Calculated properties

[r2SCAN] Au5Ag2Mg2 [No. 2]: Mg–Au nearest-neighbor distance = 2.80 Å, minimum Au–Au interatomic distance = 2.83 Å, minimum Ag–Ag interatomic distance = 2.84 Å
[r²SCAN+rVV10] Y3LaSr3Te8 [No. 166]: Y–Te nearest-neighbor distance = 3.09 Å, La–Te nearest-neighbor distance = 3.24 Å, Sr–Te nearest-neighbor distance = 3.27 Å
[r2SCAN] PdRu2Zr3 [No. 123]: Zr–Ru nearest-neighbor distance = 2.81 Å, Zr–Pd nearest-neighbor distance = 2.91 Å
[r2SCAN] Mg3Na4H10 [No. 139]: Mg–H nearest-neighbor distance = 1.90 Å, Na–H nearest-neighbor distance = 2.24 Å
[r2SCAN] TbOsB4 [Pbam]: minimum B–B interatomic distance = 1.71 Å, Os–B nearest-neighbor distance = 2.26 Å, Tb–B nearest-neighbor distance = 2.65 Å
[r2SCAN] YSc5Cu6 [Immm]: Sc–Cu nearest-neighbor distance = 2.74 Å, Y–Cu nearest-neighbor distance = 2.94 Å
[r²SCAN+rVV10] MnCs2S2 [No. 72]: Mn–S nearest-neighbor distance = 2.42 Å, Cs–S nearest-neighbor distance = 3.47 Å
[r2SCAN] Ba3O6As [No. 36]: As–O nearest-neighbor distance = 1.70 Å, Ba–O nearest-neighbor distance = 2.52 Å
[r²SCAN+rVV10] K2Er2PaS6 [C2/m]: Er–S nearest-neighbor distance = 2.72 Å, Pa–S nearest-neighbor distance = 2.73 Å, K–S nearest-neighbor distance = 3.18 Å
[r2SCAN] Pb6(BAs4O16)(AsO4) [P-4]: B–O nearest-neighbor distance = 1.47 Å, As–O nearest-neighbor distance = 1.66 Å, Pb–O nearest-neighbor distance = 2.41 Å
[r2SCAN] YIrB4 [I4/mmm]: minimum B–B interatomic distance = 1.70 Å, Ir–B nearest-neighbor distance = 2.21 Å, Y–B nearest-neighbor distance = 2.85 Å
[r2SCAN] V2ULi2S6 [No. 12]: V–S nearest-neighbor distance = 2.43 Å, Li–S nearest-neighbor distance = 2.54 Å, U–S nearest-neighbor distance = 2.62 Å
[r2SCAN] Nb2Te2Se [C2/m]: Nb–Se nearest-neighbor distance = 2.66 Å, Nb–Te nearest-neighbor distance = 2.72 Å
[r²SCAN+rVV10] C9H9N5O [No. 2]: H–N nearest-neighbor distance = 1.02 Å, C–H nearest-neighbor distance = 1.08 Å, C–O nearest-neighbor distance = 1.25 Å, minimum N–N interatomic distance = 1.30 Å, C–N nearest-neighbor distance = 1.31 Å
[r²SCAN+U] Rh2MnO6 [No. 136]: Mn–O nearest-neighbor distance = 1.90 Å, Rh–O nearest-neighbor distance = 1.94 Å
[r2SCAN] Mg4Sc [No. 139]: minimum Mg–Mg interatomic distance = 3.09 Å, Sc–Mg nearest-neighbor distance = 3.18 Å
[r2SCAN] CaNiSn2 [Cmcm]: Ni–Sn nearest-neighbor distance = 2.66 Å, Ca–Ni nearest-neighbor distance = 3.04 Å
[r2SCAN] BaCaAuZn [Amm2]: Au–Zn nearest-neighbor distance = 2.65 Å, Ca–Zn nearest-neighbor distance = 3.12 Å, Ba–Au nearest-neighbor distance = 3.40 Å
[r2SCAN] L21 HfFe2Si: Fe–Hf nearest-neighbor distance = 2.53 Å, Fe–Si nearest-neighbor distance = 2.53 Å
[r²SCAN+U] HfWO4 [Cmmm]: W–O nearest-neighbor distance = 2.01 Å, Hf–O nearest-neighbor distance = 2.07 Å
[r2SCAN] AgPt4Ba2As3 [No. 115]: Pt–As nearest-neighbor distance = 2.50 Å, Pt–Ag nearest-neighbor distance = 2.66 Å, Ba–Ag nearest-neighbor distance = 3.40 Å
[r²SCAN+rVV10] Cs2CePm2Se6 [C2/m]: Ce–Se nearest-neighbor distance = 2.86 Å, Pm–Se nearest-neighbor distance = 2.94 Å, Cs–Se nearest-neighbor distance = 3.61 Å
[r2SCAN] CoTbSi [No. 62]: Co–Si nearest-neighbor distance = 2.38 Å, Tb–Co nearest-neighbor distance = 2.81 Å
[r2SCAN] IrFeCa [No. 74]: minimum Fe–Fe interatomic distance = 2.59 Å, Fe–Ir nearest-neighbor distance = 2.62 Å, Ca–Ir nearest-neighbor distance = 3.02 Å